First-principles data

Calculations on NaAu31S16 [R-3m] with B3LYP yield a unit cell volume (hexagonal axes, 144 atoms) of 3823 Å³.
With PBE, we obtain for rhombohedral La₂Fe₁₇B₃ [R3̄m] a unit cell volume (hexagonal axes) of 854.0 Å³, a number of atoms in the cell of 66 and a volume per atom of 12.94 Å³.
With r2SCAN+rVV10, we obtain for Co4I3Br9 [R32] a unit cell volume (hexagonal axes) of 1556 Å³ and a number of formula units Z of 3.
With r2SCAN, we obtain for rhombohedral InB₄N₃As₂ [R3m] a unit cell volume (hexagonal axes) of 329.6 Å³ and a number of atoms in the cell of 30.
With MACE-MPA-0 (machine-learned potential), we obtain for tetragonal Pt₈B₃C [P4/mmm] a unit cell volume of 156.8 Å³ and a number of atoms in the cell of 12.
With HSEsol, we obtain for orthorhombic Rb₄SnO₃ [Pbca] a unit cell volume of 1520 Å³ and a number of formula units Z of 8.
With PET-MAD-S 1.6 (machine-learned potential), we obtain for orthorhombic Au₉Li [Pmmm] a unit cell volume (Z = 1) of 173.8 Å³ and a volume per atom of 17.38 Å³.
Calculations on hexagonal SrHfSi₃O₉ [P6̄c2] with SevenNet-0 (machine-learned potential) yield a unit cell volume (28 atoms) of 390.8 Å³.